Computed values

Formula  Symmetry  Functional  Result
orthorhombic CSi3O8  Fmm2  MACE-MPA-0 (machine-learned potential)  conventional cell volume 753.8 Å³; number of formula units Z 4; volume per atom 15.70 Å³
hexagonal Y3Ir2PdSn3  P-62m  DFT-r2SCAN  unit cell volume (Z = 1) 190.9 Å³
orthorhombic WMo2  Fmmm  DFT-PBEsol  conventional cell volume 185.9 Å³; number of atoms in the cell 12
tetragonal Ca2ZrO2  P4/nmm  DFT-r2SCAN  unit-cell volume (10 atoms) 159.9 Å³
monoclinic Ir4AlIn2Sn3  P2/m  PET-OMat-S (machine-learned potential)  unit cell volume (10 atoms) 193.2 Å³
CuZn2AlTe4  I-42m  r²SCAN+rVV10  unit cell volume 441.9 Å³; number of atoms in the cell 16
Heusler TiPd2Al  -  EAM (force field)  volume of the unit cell 265.5 Å³; number of formula units Z 4
Ba3TeSe2  P-3m1  r²SCAN+rVV10  unit cell volume 229.9 Å³; number of formula units Z 1
monoclinic Ag2Sn5  C2/m  DFT-r2SCAN  conventional cell volume (14 atoms) 341.0 Å³; volume per atom 24.36 Å³
trigonal RbKPdC2  P3m1  DFT-r2SCAN  unit cell volume 126.2 Å³; number of atoms in the cell 5; volume per atom 25.23 Å³
tetragonal CaRuNiGa2  I-4m2  DFT-r2SCAN  cell volume V (10 atoms) 174.9 Å³
LiAuSi  F-43m  DFT-r2SCAN  cell volume (12 atoms) 201.4 Å³